Compound  Space group  Case  Method  net moment change [μ_B]
tetragonal Cd3MgTe4  I-42m, tetragonal  neutral cadmium vacancy (VCd), 4d position, fractional coordinates 0, 0.5, 0.25, Cd-rich chemical potential  r2SCAN+rVV10  0.0
Mg2Al4Si5O18  Cccm  neutral Si vacancy, site 4a at 0 0 0.25, Si-rich  r2SCAN  0.0